{"formula": "AgMg₂Rh", "sg": "Fm3̄m", "case": "wavelength: 633, thickness: 10", "xc": "GGA-PBEsol", "yellowness b*": 6, "chroma C*": 10, "share of sunlight that a flat surface absorbs [%]": 31, "transmittance of daylight through a film 10 nm thick [%]": 41, "width of the hyperbolic range of photon energy [eV]": 0.00, "contrast of the reflectance between polarisations at 633 nm [points]": 0}